Computed values

- Y2ScRh3 [P4/mmm, no. 123]: DFT-r2SCAN yttrium 4d occupation number per atom 2.0, DOS-weighted average of E − EF over occupied Y 4d states -2.62 eV, scandium 3d occupation number per atom 1.7, DOS-weighted average of E − EF over occupied Sc 3d states -2.58 eV, rhodium 4d occupation number per atom 8.4, DOS-weighted average of E − EF over occupied Rh 4d states -2.62 eV
- zinc carbonate [Pnma, no. 62]: DFT-r2SCAN zinc 3d occupation number per atom 10, occupied Zn 3d band center relative to the valence band maximum -4.39 eV, carbon 2p occupation number per atom 1.4, occupied C 2p band center relative to the valence band maximum -6.58 eV, oxygen 2p occupation number per atom 4.9, occupied O 2p band center relative to the valence band maximum -3.74 eV
- Ra2FePuO6 [Fm-3m, no. 225]: r2SCAN+U oxygen 2p occupation number per atom 5.0, occupied O 2p band center relative to the valence band maximum -2.09 eV
- Cs3KCd2Pb2 [Pm, no. 6]: DFT-r2SCAN cesium 5p occupation number per atom 6.0, occupied Cs 5p band center relative to the valence band maximum -10.12 eV, potassium 3p occupation number per atom 6.0, occupied K 3p band center relative to the valence band maximum -15.60 eV, cadmium 4d occupation number per atom 10, occupied Cd 4d band center relative to the valence band maximum -8.78 eV